DFT results

CaZrN2 [R-3m]; r²SCAN + spin-orbit coupling (remark: The undoped crystal's own electrons and holes change the coefficient by 10 μV/K or more up to 10¹⁸ per cm³ at 900 K, and the second set's often at heavier doping and lower temperature too. Those values hang on the gap, and on giving electrons and holes the same relaxation time. r2SCAN usually makes a gap too narrow. HSE06 gives these bands a gap of 1.38 eV); Seebeck coefficient at zero doping and 600 K with 1/τ(E) ∝ DOS(E) -241 μV K⁻¹; Seebeck coefficient at zero doping and 900 K with 1/τ(E) ∝ DOS(E) -230 μV K⁻¹
YNb3S6 [P63/mcm]; r²SCAN + spin-orbit coupling (remark: The undoped crystal's own electrons and holes change the coefficient by 10 μV/K or more up to 10¹⁸ per cm³ at 600 K and up to 10¹⁹ at 900 K, and the second set's often at heavier doping and lower temperature too. Those values hang on the gap, and on giving electrons and holes the same relaxation time. r2SCAN usually makes a gap too narrow. HSE06 gives these bands a gap of 0.85 eV); Seebeck coefficient at zero doping and 300 K with 1/τ(E) ∝ DOS(E) 466 μV K⁻¹; Seebeck coefficient at zero doping and 600 K with 1/τ(E) ∝ DOS(E) 246 μV K⁻¹; Seebeck coefficient at zero doping and 900 K with 1/τ(E) ∝ DOS(E) 156 μV K⁻¹
Ag2SnSiTe4 [Fmm2]; r²SCAN + spin-orbit coupling (remark: The undoped crystal's own electrons and holes change the coefficient by 10 μV/K or more up to 10¹⁸ per cm³ at 600 K and up to 10¹⁹ at 900 K, and the second set's often at heavier doping and lower temperature too. Those values, of which some even have their sign reversed, hang on the gap, and on giving electrons and holes the same relaxation time. r2SCAN usually makes a gap too narrow. HSE06 gives these bands a gap of 0.70 eV); Seebeck coefficient at zero doping and 300 K with 1/τ(E) ∝ DOS(E) -638 μV K⁻¹; Seebeck coefficient at zero doping and 600 K with 1/τ(E) ∝ DOS(E) -355 μV K⁻¹; Seebeck coefficient at zero doping and 900 K with 1/τ(E) ∝ DOS(E) -244 μV K⁻¹
BeGeAsP [Cc]; HSE06 + spin-orbit coupling; Seebeck coefficient at zero doping and 900 K with 1/τ(E) ∝ DOS(E) 71 μV K⁻¹
TaMnCoAl [F-43m]; HSE06 + spin-orbit coupling; Seebeck coefficient at zero doping and 900 K with 1/τ(E) ∝ DOS(E) 683 μV K⁻¹
Ag3PTe4 [Pmn21]; r²SCAN + spin-orbit coupling (remark: The undoped crystal's own electrons and holes change the coefficient by 10 μV/K or more up to 10¹⁸ per cm³ at 300 K, up to 10¹⁹ at 600 K and up to 10²⁰ at 900 K, and the second set's often at heavier doping and lower temperature too. Those values hang on the gap, and on giving electrons and holes the same relaxation time. r2SCAN usually makes a gap too narrow. HSE06 gives these bands a gap of 0.52 eV); Seebeck coefficient at zero doping and 900 K with 1/τ(E) ∝ DOS(E) -45 μV K⁻¹
lautite (CuAsS) [Pnma]; r²SCAN + spin-orbit coupling (remark: The undoped crystal's own electrons and holes change the coefficient by 10 μV/K or more up to 10¹⁹ per cm³ at 300 K, up to 10²⁰ at 600 K and up to 10²⁰ at 900 K, and the second set's often at heavier doping and lower temperature too. Those values, of which some even have their sign reversed, hang on the overlap, and on giving electrons and holes the same relaxation time. r2SCAN can close a real gap. HSE06 gives these bands a gap of 0.57 eV); Seebeck coefficient at zero doping and 300 K with 1/τ(E) ∝ DOS(E) 4 μV K⁻¹; Seebeck coefficient at zero doping and 600 K with 1/τ(E) ∝ DOS(E) 2 μV K⁻¹; Seebeck coefficient at zero doping and 900 K with 1/τ(E) ∝ DOS(E) -14 μV K⁻¹
silver indium telluride (AgInTe2) [P-4m2]; HSE06 + spin-orbit coupling; Seebeck coefficient at zero doping and 300 K with 1/τ(E) ∝ DOS(E) -760 μV K⁻¹; Seebeck coefficient at zero doping and 600 K with 1/τ(E) ∝ DOS(E) -387 μV K⁻¹; Seebeck coefficient at zero doping and 900 K with 1/τ(E) ∝ DOS(E) -258 μV K⁻¹
ZnGaSnSb3 [Imm2]; r²SCAN + spin-orbit coupling (remark: The undoped crystal's own electrons and holes change the coefficient by 10 μV/K or more up to 10¹⁹ per cm³ at 300 K, up to 10²⁰ at 600 K and up to 10²⁰ at 900 K, and the second set's often at heavier doping and lower temperature too. Those values, of which some even have their sign reversed, hang on the gap, and on giving electrons and holes the same relaxation time. r2SCAN can close a real gap); Seebeck coefficient at zero doping and 300 K with 1/τ(E) ∝ DOS(E) -5 μV K⁻¹; Seebeck coefficient at zero doping and 600 K with 1/τ(E) ∝ DOS(E) -41 μV K⁻¹; Seebeck coefficient at zero doping and 900 K with 1/τ(E) ∝ DOS(E) -56 μV K⁻¹
CdIn2GeAs4 [I-42m]; r²SCAN + spin-orbit coupling (remark: The undoped crystal's own electrons and holes change the coefficient by 10 μV/K or more up to 10¹⁸ per cm³ at 300 K, up to 10¹⁹ at 600 K and up to 10¹⁹ at 900 K, and the second set's often at heavier doping and lower temperature too. Those values, of which some even have their sign reversed, hang on the gap, and on giving electrons and holes the same relaxation time. r2SCAN usually makes a gap too narrow. HSE06 gives these bands a gap of 0.44 eV); Seebeck coefficient at zero doping and 300 K with 1/τ(E) ∝ DOS(E) -134 μV K⁻¹; Seebeck coefficient at zero doping and 600 K with 1/τ(E) ∝ DOS(E) -61 μV K⁻¹; Seebeck coefficient at zero doping and 900 K with 1/τ(E) ∝ DOS(E) -43 μV K⁻¹
Sc4OsCl4 [C2/c]; r²SCAN + spin-orbit coupling (remark: The undoped crystal's own electrons and holes change the coefficient by 10 μV/K or more up to 10¹⁸ per cm³ at 600 K and up to 10²⁰ at 900 K, and the second set's often at heavier doping and lower temperature too. Those values hang on the gap, and on giving electrons and holes the same relaxation time. r2SCAN usually makes a gap too narrow. HSE06 gives these bands a gap of 1.30 eV); Seebeck coefficient at zero doping and 600 K with 1/τ(E) ∝ DOS(E) 493 μV K⁻¹; Seebeck coefficient at zero doping and 900 K with 1/τ(E) ∝ DOS(E) 398 μV K⁻¹
AgAlSnS4 [Imma]; r²SCAN + spin-orbit coupling (remark: The undoped crystal's own electrons and holes change the coefficient by 10 μV/K or more up to 10¹⁹ per cm³ at 900 K, and the second set's often at heavier doping and lower temperature too. Those values hang on the gap, and on giving electrons and holes the same relaxation time. r2SCAN usually makes a gap too narrow. HSE06 gives these bands a gap of 1.41 eV); Seebeck coefficient at zero doping and 600 K with 1/τ(E) ∝ DOS(E) -680 μV K⁻¹; Seebeck coefficient at zero doping and 900 K with 1/τ(E) ∝ DOS(E) -434 μV K⁻¹